{"compound": "orthorhombic Bi3Zr4Y4Sb", "space_group": "Amm2", "method": "GGA-PBEsol", "unit cell volume (24 atoms) [Å³]": 605.8, "volume per atom [Å³]": 25.24}
{"compound": "cubic TaCs3S4", "space_group": "P213", "method": "HSE06", "unit cell volume (32 atoms) [Å³]": 1216}